Computed values

Task: estimate the PBEsol result for CaAg2Te2 in P-3m1.
Answer: unit cell volume (Z = 1) 131.6 Å³

Task: estimate the r²SCAN+rVV10 result for HfSe4V in C2/m.
Answer: unit cell volume (12 atoms) 281.5 Å³

Q: What does PET-OMAD-S (machine-learned potential) give for Cu2Sb2Sr in P4/nmm?
A: The unit cell volume is 217.4 Å³ and the number of atoms in the cell is 10.

Task: estimate the PW91 result for SnGeSi2O8 in P1.
Answer: unit cell volume 178.5 Å³ and number of formula units Z 1

Task: estimate the r2SCAN result for Ba3O8SrZr2 in Amm2.
Answer: unit cell volume 464.7 Å³, number of formula units Z 2 and volume per atom 16.60 Å³

Q: What does HSE06 give for K3Se2 in P-6?
A: The unit cell volume is 342.2 Å³ and the number of atoms in the cell is 10.

Task: estimate the TM result for AlF6La in Fm-3m.
Answer: unit cell volume (32 atoms) 565.5 Å³

Task: estimate the r²SCANh result for Cl2Li5N in R-3m.
Answer: unit cell volume (hexagonal axes) 322.6 Å³, number of atoms in the cell 24 and volume per atom 13.44 Å³